DFT results

Pr₂AuP₃(001) surface (space group Pnma), Pr termination above 2 P by r2SCAN => surface energy γ 1.07 J/m2
Bi2Sb2Te3 (space group R-3m), 121Sb Mössbauer spectrum by r2SCAN+rVV10 => Sb isomer shift relative to InSb -6.00 mm/s, η of the EFG at Sb 0.00
PbHfSi₂O₇ (space group C2) by r2SCAN shifted to the HSE06 gap with spin–orbit coupling => RI at 589 nm (along c) 1.90, index of refraction along b at a wavelength of 589 nm 1.95, refractive index at 589 nm normal to the bc plane 1.98
Mg2Ga (space group P63/mmc) by RPA@r2SCAN => formation energy per atom -0.04 eV/atom [measured: Mg2Ga (P-62c): formation enthalpy -27.2 kJ/mol (derived from measured fusion and liquid mixing enthalpies, fusion and mixing calorimetry)]
BaZn₂(AsO₄)₂ (space group P2₁/c), antisite Ba on the Zn sublattice, Wyckoff 4e, x = 0.43, y = 0.08, z = 0.72 by r2SCAN with HSE06 band edges (remark: further charges may be stable) => zero-phonon line (ZPL) for electron capture at q = +1 4.02 eV, lattice relaxation energy for electron capture by the +1 charge state 1.33 eV, average phonon energy ⟨ħω⟩ for electron trapping at a defect of charge +1 54 meV, lower-bound estimate of the Huang–Rhys parameter S for electron trapping in charge state +1 24.9, classical energy barrier to non-radiative electron capture by the defect in charge state +1 1.35 eV, photoluminescence peak energy for radiative recombination of a conduction-band electron with the defect in charge state +1 2.69 eV
TiOs–4H-SiC (0001̄) interface by r2SCAN with HSE06 band edges (remark: this method failed its lab check) => electron Schottky barrier 1.58 eV, hole Schottky barrier 1.56 eV
Ru₃Al(202̄1) surface (space group P6₃/mmc) by r2SCAN => surface energy γ 2.26 J/m2
Hf₃Pt₄Si₄ (space group Immm) by r2SCAN => mean Bader atomic volume of hafnium 13.7 Å3, mean Bader atomic volume of platinum 20.6 Å3, mean Bader atomic volume of silicon 13.1 Å3
Hf2TeSe3 (space group Cm) by rVV10 => calculated electronic band gap 0.00 eV
In₂Ge₂O₇ (space group Fd3̄m) by r2SCAN => dω/dP of the highest-frequency phonon 5.2 cm-1/GPa, Grüneisen parameter of the highest-frequency mode 1.45, lowest Grüneisen parameter among modes from 50 cm-1 upward 0.6, K_0 229 GPa
cubic Cs₃Sb by r2SCAN+rVV10 => formation energy per atom -0.57 eV/atom
LaPtH₅ (space group C2/c) by r2SCAN => Im ε_inter at ħω = 0.5 eV 8.5, Im ε_inter at ħω = 0.75 eV 6.1, Im ε_inter at ħω = 1 eV 4.9, Im ε_inter at ħω = 1.25 eV 5.0, Im ε_inter at ħω = 1.5 eV 4.8, Im ε_inter at ħω = 2 eV 4.7